Computed values

Formula	Symmetry	Case	Functional	Remark	Result
MnRhO2(SeO3)	Pna21	-	r2SCAN+U+rVV10	-	calculated E_gap 0.20 eV
Sr4Mg3Al	P4/mmm	-	SevenNet-0 (machine-learned potential)	-	elastic stiffness coefficient c44 14.21 GPa; ν (Hill average) 0.322; longitudinal sound speed in the polycrystalline material 3.451 km/s; polycrystalline shear wave velocity 1.768 km/s; elastic Debye temperature θ_D 179.7 K
ZrTi2Ge	Cmcm	-	r2SCAN	-	maximum ρλ over the transport axes 59.0 ×10⁻¹⁶ Ω m²
La2Ir3PdSi4	#115	neutral silicon vacancy defect (site 1 of 3), calculated in a cell of 30 atoms	r2SCAN-L	-	D(E) averaged from about 0.4 eV below to about 0.4 eV above E_F 0.657 states/eV per atom
MgNiIr2	#12	193Ir Mössbauer parameters	r2SCAN	-	isomeric shift of iridium referred to Ir metal 0.44 mm/s
Rb2PdSe2	#71	-	r2SCAN+rVV10	-	compression modulus 33 GPa
LaY5Mg6	#65	-	r2SCAN	-	density of electronic states at ε_F 1.11 per eV per atom
Pnnm CuSe2(010) on Fm-3m CaO(100)	-	-	r2SCAN+rVV10 with HSE06 band edges	this method failed a lab check: a barrier's change between two metals on one substrate	electron barrier height 4.33 eV; hole barrier height 0.980 eV
C17H11N2O4Re	#2	-	r2SCAN+rVV10	-	number of electrons in occupied 2p states per N atom 3.3; N 2p-band center vs. VBM (occupied states) -5.50 eV; number of electrons in occupied 1s states per H atom 0.7; H 1s-band center vs. VBM (occupied states) -6.55 eV; number of electrons in occupied 5d states per Re atom 5.7; Re 5d-band center vs. VBM (occupied states) -2.91 eV
HfZrO4	Cmmm	Fe on Hf's site	r2SCAN with HSE06 band edges	-	(+1/0) charge transition level below the CBM 4.25 eV; (0/−1) charge transition level below the CBM 4.10 eV; (−1/−2) charge transition level above the VBM 3.35 eV; (−1/−2) charge transition level below the CBM 1.95 eV
TiCuB	#63	-	PBEsol	-	atomic volume 10.6 Å³/atom
LaAgZnGa2	I-4m2	-	r2SCAN	-	mean ε2 over 800–2500 nm (interband only, no Drude term) 22
La2Cl5	#11	-	r2SCAN+rVV10	-	rms displacement u_rms of La along [100] at T = 298 K 0.108 Å; √⟨u_b²⟩ of La at 298 K 0.089 Å; square root of the c-axis mean-square displacement (MSD) of La at 298 K 0.105 Å; rms displacement u_rms of Cl along [100] at T = 298 K 0.117 Å; √⟨u_b²⟩ of Cl at 298 K 0.117 Å; square root of the c-axis mean-square displacement (MSD) of Cl at 298 K 0.123 Å
Y3AgSn3	#12	-	r2SCAN	-	average Bader volume per Y atom 18.1 Å^3; average Bader volume per Ag atom 24.2 Å^3; average Bader volume per Sn atom 34.3 Å^3
AuGa4AlSb6	#156	-	PBEsol	-	wavenumber of the lowest-lying optical phonon at the Brillouin zone centre (negative if imaginary) 21.94 cm^-1
KCl(110)/In5Cl9(01-12)	-	-	r2SCAN+rVV10	-	interfacial work of separation 0.279 J m-2; shortest interatomic distance across the interface 2.78 Å; interfacial dipole -0.872 eV
Ti6HfNb2In3	#65	+1.2% biaxial strain parallel to (001)	r2SCAN	-	atomic volume 18.9 Å³/atom
Be2GeSiAs4	#82	-	r2SCAN with spin–orbit coupling	The undoped crystal's own electrons and holes change the coefficient by 10 μV/K or more up to 10¹⁸ per cm³ at 900 K, and the second set's often at heavier doping and lower temperature too. Those values hang on the gap, and on giving electrons and holes the same relaxation time. r2SCAN usually makes a gap too narrow. HSE06 gives these bands a gap of 1.15 eV	intrinsic thermopower at 600 K 30 μV K⁻¹; intrinsic thermopower at 900 K 68 μV K⁻¹
Co2MnSn(100) on Ba2In2O5(100)	-	-	r2SCAN+rVV10 with HSE06 band edges	this method failed a lab check: a barrier's change between two metals on one substrate	electron barrier height 0.305 eV; hole barrier height 1.87 eV
PdP2 (palladium diphosphide)	#15	nitrogen incorporated on the phosphorus sublattice, in the growth limit that most favours this defect	r2SCAN with HSE06 band edges	-	energy of formation for net charge 0 with the electron chemical potential at the VBM 2.14 eV
Y2Pt4InAl3	#115	-	r2SCAN	-	Drude plasma energy ħΩ_p 4.13 eV; r.m.s. Fermi speed 4.80 ×10⁵ m/s; interconnect figure of merit ρλ 15.3 ×10⁻¹⁶ Ω m²; min. plasma freq. 2.44 eV; maximum plasma frequency 4.76 eV; figure of merit ρλ along the optimal transport axis 11.4 ×10⁻¹⁶ Ω m²
PtPdGeSi	Pm	-1% uniaxial strain along [001]	SevenNet-l3i5 (machine-learned potential)	-	elastic strain energy 0.332 meV atom⁻¹; applied uniaxial stress (σ > 0 for tension) -0.668 GPa
PbHfS3	#62	-	r2SCAN	-	DOS effective mass m_d* of the conduction band 1.8 m_0; conduction band effective density of states N_c at 300 K 5.9e+19 per cm³; ΔE to next CB 0.00 eV; effective mass of a hole (m*_h) 1.1 m_0; hole density-of-states effective mass 1.7 m_0; 300 K effective density of valence-band states N_V 5.4e+19 per cm³
BaPt2Ga	P63/mmc	-	r2SCAN	-	volume-normalised absorption cross-section of a small spherical particle in water over 400–700 nm 24 μm²/μm³; volume-normalised absorption cross-section of a small spherical particle in water over 700–1350 nm 4.5 μm²/μm³